Calculations on PdGeO4 [C2/m] with r2SCAN+rVV10 yield a nearest neighbours (Ge–O) of 1.90 Å and a nearest neighbours (Pd–O) of 1.99 Å.
Calculations on Sr3CaMnO6 [R-3c] with r2SCAN+U yield a nearest neighbours (Mn–O) of 1.95 Å, a nearest neighbours (Ca–O) of 2.31 Å and a nearest neighbours (Sr–O) of 2.58 Å.
Calculations on Ba4AlBi4 [P42/nmc] with r2SCAN+rVV10 yield a nearest neighbours (Al–Bi) of 2.79 Å and a nearest neighbours (Ba–Al) of 3.46 Å.
With r2SCAN, we obtain for IrSi2 [Fm-3m] a nearest neighbours (Ir–Si) of 2.46 Å.